First-principles data

When Ag (fcc, Fm-3m) is measured, the resistivity is 1.62 μΩ cm (293 K). r2SCAN meta-GGA predicts that 2H-elemental silver has a bulk resistivity at room temperature of 2.0 μΩ·cm. r2SCAN meta-GGA predicts that ZrNi4Ga2Al (R-3m) has a real part of the dielectric constant at a wavelength of 633 nm of -2.3 and an imaginary part of the dielectric constant at a wavelength of 633 nm of 15.